DFT results

When cubic Y3InO (Pm-3m) is calculated with r²SCAN+rVV10, the density is 6.14 g/cm³, the energy above competing phases is -2 meV/atom, the cohesive energy is 5.32 eV/atom and the states at Fermi level is 0.56 per eV per atom.

We ran r²SCAN+rVV10 on a-(Bi2O3)0.61(Ta2O5)0.39 (remark: a learned potential made the glass) and found that its density is 8.278 g/cm³, its Young's modulus is 61.203 GPa, its mean coordination of the cations is 5.621, its mean bond length is 2.177 Å and its formation energy is -2.151 eV/atom.

When trigonal BaSrV4N8 (P-31m) is calculated with r2SCAN, the density is 4.35 g/cm³, the energy above competing phases is -34 meV/atom and the cohesive energy is 5.54 eV/atom.

When trigonal NiIr11PtCdSn12Bi2 (P3m1) is calculated with r2SCAN, the density is 12.63 g/cm³, the energy above competing phases is 40 meV/atom, the cohesive energy is 4.98 eV/atom and the states at Fermi level is 0.42 per eV per atom.